When Ag5Zn2Ga2 (space group P-1, no. 2) is calculated with r2SCAN, the conventional cell volume is 147.5 Å³ and the number of atoms in the cell is 9.
When La3NTe (space group Cmcm, no. 63) is calculated with r2SCAN+rVV10, the conventional cell volume (Z = 4) is 530.8 Å³.
When BeB2O4 (space group R-3) is calculated with r2SCAN, the unit cell volume (hexagonal axes, 126 atoms) is 893.3 Å³.
When AlReO4 (space group I-4m2, no. 119) is calculated with r2SCAN, the unit cell volume (12 atoms) is 133.1 Å³.